At the r2SCAN level, MgScAlS4 (Imma) shows a unit-cell volume of 559.6 Å³ and a number of atoms in the cell of 28.
According to vdW-DF-C09, TiHfMoC3 (Imm2) has a unit-cell volume (Z = 2) of 129.6 Å³.
According to PBE, Al3NPAs (P3m1) has a unit-cell volume (6 atoms) of 107.9 Å³.
According to MACE-MPA-0 (machine-learned potential), YInAlN3 (P4mm) has a unit-cell volume (Z = 2) of 149.6 Å³ and a volume per atom of 12.47 Å³.
According to PBEsol, ZrIrRhNi (Pmmm) has a unit-cell volume of 57.31 Å³, a number of formula units Z of 1 and a volume per atom of 14.33 Å³.
According to r2SCAN, Ta2V2Mo3 (C2/m) has a unit-cell volume (Z = 2) of 218.0 Å³ and a volume per atom of 15.57 Å³.
At the r2SCAN+U level, Fe3VO6 (C2/m) shows a unit-cell volume (80 atoms) of 876.8 Å³ and a volume per atom of 10.96 Å³.
At the r2SCAN+rVV10 level, Cs6AgPb8 (R-3) shows a unit-cell volume (hexagonal axes, Z = 3) of 2100 Å³.
At the PBEsol level, Mn3Ge (R-3m) shows a unit-cell volume (hexagonal axes, Z = 3) of 139.1 Å³.
According to r2SCAN, HfCuIn (Cmcm) has a unit-cell volume of 214.3 Å³, a number of formula units Z of 4 and a volume per atom of 17.86 Å³.
According to PBEsol, CaMg5ZnCu (C2) has a unit-cell volume of 347.8 Å³, a number of atoms in the cell of 16 and a volume per atom of 21.74 Å³.
At the GFN1-xTB (tight binding) level, InAlP2 (Pmn21) shows a unit-cell volume of 189.3 Å³ and a number of formula units Z of 2.
According to LDA, InGa5AlSb7 (R3m) has a unit-cell volume (hexagonal axes) of 1206 Å³, a number of atoms in the cell of 42 and a volume per atom of 28.72 Å³.
At the AM05 level, InLiO (P4/mmm) shows a unit-cell volume of 39.90 Å³, a number of formula units Z of 1 and a volume per atom of 13.30 Å³.
According to r2SCAN0, scheelite-type CaMoO4 (I41/a) has a unit-cell volume of 306.7 Å³, a number of atoms in the cell of 24 and a volume per atom of 12.78 Å³.
According to r2SCAN, BeAg2F4 (I-42m) has a unit-cell volume of 192.3 Å³ and a number of formula units Z of 2.